First-principles data

compound, space group, method, calculated G₀W₀ quasiparticle gap (excitonic effects neglected) [eV]
LiSi₂P₃, "Cmc2₁, no. 36", "G0W0@r2SCAN, before the exciton", 2.40